Calculated properties

DFT (r2SCAN) predicts that La₂Pd₃ZnSi₄ (lanthanum palladium zinc silicide) [#115] has a reflectivity (450 nm) of 45 %, a reflectivity (550 nm) of 48 %, a reflectivity (633 nm) of 47 % and a reflectivity (650 nm) of 46 %.
DFT (r2SCAN) gives intermetallic ScRu₂RhGa₄ [#166] a reflectivity (450 nm) of 53 %, a reflectivity (550 nm) of 51 %, a reflectivity (633 nm) of 51 % and a reflectivity (650 nm) of 52 %.